Sn₂GeSe₆ (No. 12) | PBE+D3(BJ) | unit cell volume 442.9 Å³ | number of atoms in the cell 18 | volume per atom 24.61 Å³
AgCuFeO2ClF (P4/nmm) | r²SCAN+U | unit-cell volume (Z = 2) 198.4 Å³
CuInSb (No. 129) | MACE-MPA-0 (machine-learned potential) | unit-cell volume (Z = 2) 139.3 Å³ | volume per atom 23.21 Å³
MgCdZn₃O₅ (No. 14) | HSE | conventional cell volume (40 atoms) 529.2 Å³
KBiTi₂O₆ (No. 99) | PBE0 (remark: doubtful: it relaxed to a cell whose proportions differ from the given one's by over 8%) | conventional cell volume 133.9 Å³ | number of formula units Z 1
LaIn₂ (No. 74) | r²SCAN | cell volume (12 atoms) 341.4 Å³
RbAg₂SbS₄ (No. 154) | optB88-vdW | cell volume 646.1 Å³ | number of formula units Z 3 | volume per atom 26.92 Å³
LiNiP₂O₇ (No. 5) | GGA-PBEsol | cell volume V 218.8 Å³ | number of formula units Z 2 | volume per atom 9.946 Å³
LaIn₂Sb (No. 123) | r²SCAN+rVV10 | volume of the unit cell 108.8 Å³ | number of atoms in the cell 4 | volume per atom 27.19 Å³
Ga₄AlSb₅ (No. 44) | DFT-LDA | unit cell volume 560.0 Å³ | number of formula units Z 2
CuAgB2C8N8 (F-43m) | revTPSS | unit cell volume 1411 Å³ | number of formula units Z 4
monoclinic ZrO2 (P21/c) | GGA-PBEsol | unit cell volume (Z = 4) 139.2 Å³ | volume per atom 11.60 Å³
B1 barium polonide | HSE06+D3 | unit cell volume (Z = 4) 347.7 Å³ | volume per atom 43.46 Å³
Ba₂HgS₅ (No. 62) | r²SCAN0 | cell volume V (32 atoms) 895.4 Å³
aluminium phosphide (No. 166) | SCAN | unit cell volume (hexagonal axes, Z = 3) 89.85 Å³
ZrRh₂ (No. 194) | r²SCAN | unit cell volume 96.24 Å³ | number of atoms in the cell 6 | volume per atom 16.04 Å³